DFT results

* Ti2NbSb (Ama2): r²SCAN cell length a 5.235 Å, b-axis length 7.315 Å, c 7.463 Å, ρ_calc 7.214 g/cm^3, average nearest-neighbor distance 2.680 Å